Calculated properties

A-type Y2O3 (P-3m1); PBE; unit cell volume 68.83 Å³; number of formula units Z 1
Ca4GeP (P4/mmm, No. 123); LDA; unit cell volume 159.5 Å³; number of atoms in the cell 6